Computed values

We ran r2SCAN+rVV10 on LaSbF₆ (#38) and found that its net moment is 0.00 μB/formula unit.
We ran r²SCAN on the yttrium cobalt carbide Y₂CoC (#63) (remark: the magnetic order is undecided) and found that its net magnetic moment is 0.00 μB per formula unit.
We ran r²SCAN on intermetallic Li₄Pb (#166) and found that its net moment per formula unit is 0.00 μB.
When In3SbS4 (I-42d) is calculated with r2SCAN+rVV10, the total magnetic moment is 0.00 μB/formula unit.
When the strontium calcium nitride Sr₂CaN (#71) is calculated with r2SCAN+rVV10, the net magnetic moment is 0.45 μB/formula unit.
We ran r²SCAN on L21 Co₂MnAl and found that its total magnetic moment is 4.14 μB per formula unit.
When the uranium copper phosphide UCu₂P₂ (#164) is calculated with GGA-PBEsol (remark: doubtful; other calculations of this phase find no net moment), the total magnetic moment per formula unit is 2.0 μB.
We ran GGA-PBEsol on CdV2Te4 (C2/m) (remark: another spin order may be lower) and found that its magnetic moment is 4.01 μB/formula unit.
When MnPuF₆·3H₂O (#9) is calculated with r2SCAN+U, the magnetic moment is 9.00 μB per formula unit.
When the silver cobalt fluoride Ag₃CoF₆ (#14) is calculated with r2SCAN+U, the net moment is 0.00 μB/formula unit.
When Cs2Al4O7 (P-1) is calculated with r²SCAN, the total magnetic moment is 0.00 μB/formula unit.
We ran SCAN on the praseodymium copper oxide Pr₂CuO₄ (#139) (remark: other calculations of this phase find no net moment) and found that its total magnetic moment per formula unit is 3.65 μB.
When Cs2Sn2O3 (R-3m) is calculated with r2SCAN+rVV10, the net magnetic moment is 0.00 μB per formula unit.
We ran HSE on Mn3SeS2 (Immm) and found that its net magnetic moment is 0.00 μB per formula unit.
When NiTi8O18 (C2/m) is calculated with r²SCAN, the total spin moment is 0.00 μB/formula unit.
We ran r²SCAN on Ti8Mn2CoRh5 (I4/mmm) (remark: doubtful; another spin order may be lower) and found that its net moment per formula unit is 2.16 μB.
When the copper zinc oxide CuZn₄O₅ (#82) is calculated with r2SCAN+U+rVV10 (remark: the magnetic order is undecided), the net moment per formula unit is 1.0 μB.
When intermetallic TbMg₇ (#166) is calculated with GGA-PBE (remark: 4f moments left out), the net moment is 0.00 μB/formula unit.
We ran r²SCAN on the strontium copper fluoride SrCuF₄ (#140) and found that its net magnetic moment is 0.00 μB per formula unit.
When Tl4SrTe3 (I4/mcm) is calculated with r2SCAN+rVV10, the total magnetic moment per formula unit is 0.00 μB.
We ran GGA-PBEsol on intermetallic MgCoAl (#74) (remark: the magnetic order is undecided) and found that its total spin moment is 0.00 μB/formula unit.
We ran r2SCAN+rVV10 on intermetallic LiRhBi (#129) and found that its net moment is 0.00 μB/formula unit.
When the scandium gallium antimonide Sc₁₀Ga₃Sb₃ (#189) is calculated with GGA-PBEsol, the total spin moment is 0.00 μB/formula unit.
When KSrRh₃PtBi₄ (#2) is calculated with r2SCAN+rVV10, the net magnetic moment is 0.00 μB per formula unit.